Simulation summary

We ran r2SCAN on Sr2AgO2F [R-3m] and found that its avg. Bader vol. (Ag) is 28.6 Å³, its avg. Bader vol. (Sr) is 18.1 Å³, its avg. Bader vol. (O) is 16.9 Å³ and its avg. Bader vol. (F) is 16.6 Å³.
When orthorhombic intermetallic Sr3Pd2Au9 [Immm] is calculated with r2SCAN, the avg. Bader vol. (Sr) is 18.0 Å³, the avg. Bader vol. (Pd) is 18.4 Å³ and the avg. Bader vol. (Au) is 23.7 Å³.
When triclinic Mn2Ti3V(PO4)6 [P1] is calculated with r²SCAN+U, the avg. Bader vol. (Mn) is 11.6 Å³, the avg. Bader vol. (Ti) is 7.2 Å³, the avg. Bader vol. (V) is 7.9 Å³, the avg. Bader vol. (P) is 2.8 Å³ and the avg. Bader vol. (O) is 15.5 Å³.
We ran r2SCAN on Fe7Ga3 [C2/m] and found that its avg. Bader vol. (Fe) is 11.9 Å³ and its avg. Bader vol. (Ga) is 13.4 Å³.
When C2H10Cl4N2Zn [P212121] is calculated with r²SCAN+rVV10, the avg. Bader vol. (N) is 12.3 Å³, the avg. Bader vol. (H) is 4.2 Å³, the avg. Bader vol. (Zn) is 12.4 Å³, the avg. Bader vol. (C) is 7.9 Å³ and the avg. Bader vol. (Cl) is 33.2 Å³.
We ran r2SCAN on Ca11(CN2)2N6 [P42/mnm] and found that its avg. Bader vol. (Ca) is 13.8 Å³, its avg. Bader vol. (C) is 7.1 Å³ and its avg. Bader vol. (N) is 20.9 Å³.
We ran r2SCAN on orthorhombic intermetallic ZrNb5Mo6 [Immm] and found that its avg. Bader vol. (Zr) is 13.8 Å³, its avg. Bader vol. (Nb) is 15.3 Å³ and its avg. Bader vol. (Mo) is 18.8 Å³.
We ran r²SCAN+U on monoclinic barium calcium titanium fluoride (BaCaTiF7) [P21/c] and found that its avg. Bader vol. (Ba) is 24.1 Å³, its avg. Bader vol. (Ca) is 11.5 Å³, its avg. Bader vol. (Ti) is 8.1 Å³ and its avg. Bader vol. (F) is 14.5 Å³.
When rhombohedral titanium manganese antimonide (Ti2Mn3Sb2) [R3m] is calculated with r2SCAN, the avg. Bader vol. (Ti) is 12.7 Å³, the avg. Bader vol. (Mn) is 14.5 Å³ and the avg. Bader vol. (Sb) is 27.2 Å³.
We ran r2SCAN on orthorhombic intermetallic YSc3Al4 [Pmma] and found that its avg. Bader vol. (Y) is 17.2 Å³, its avg. Bader vol. (Sc) is 13.0 Å³ and its avg. Bader vol. (Al) is 26.5 Å³.
When rhombohedral intermetallic Sr2Mg2Ni15 [R-3m] is calculated with r2SCAN, the avg. Bader vol. (Sr) is 16.1 Å³, the avg. Bader vol. (Mg) is 5.3 Å³ and the avg. Bader vol. (Ni) is 14.1 Å³.
We ran r²SCAN+rVV10 on tetragonal rubidium manganese arsenide (RbMnAs) [P4/nmm] and found that its avg. Bader vol. (Rb) is 28.6 Å³, its avg. Bader vol. (Mn) is 14.8 Å³ and its avg. Bader vol. (As) is 34.7 Å³.